K2PbSnBi2 [P3m1, trigonal]; LAK; unit cell volume (6 atoms) 251.3 Å³
B2CS [R3m]; r2SCAN meta-GGA; unit cell volume (hexagonal axes) 129.2 Å³; number of formula units Z 3; volume per atom 10.77 Å³
CdHfN2 [R-3m, rhombohedral]; DFT-LDA; unit cell volume (hexagonal axes, Z = 3) 145.2 Å³
3C-Ag; DFT (PBEsol); unit cell volume 66.51 Å³; number of atoms in the cell 4
Al2Te2S [R-3m, rhombohedral]; r2SCAN+rVV10; unit cell volume (hexagonal axes, Z = 3) 369.6 Å³
Li2BaZrO4 [I-42m]; DFT (PBEsol); unit cell volume 220.7 Å³; number of atoms in the cell 16
C15 TaV2; vdW-DF-cx; unit cell volume 351.4 Å³; number of formula units Z 8; volume per atom 14.64 Å³
In3AlN4 [Cm]; DFT (PBEsol); unit cell volume (16 atoms) 234.4 Å³
Sr3TeO6 [R-3, rhombohedral]; DFT (PBE); unit cell volume (hexagonal axes, 30 atoms) 463.8 Å³
simple cubic Bi [Pm-3m, cubic]; PW91; unit cell volume (1 atom) 35.45 Å³
Ca3Al2Si3O12 [Ia-3d]; r2SCAN meta-GGA; unit cell volume (160 atoms) 1662 Å³
LaHfSbO6 [P312, trigonal]; SevenNet-l3i5 (machine-learned potential); unit cell volume (Z = 1) 132.6 Å³; volume per atom 14.73 Å³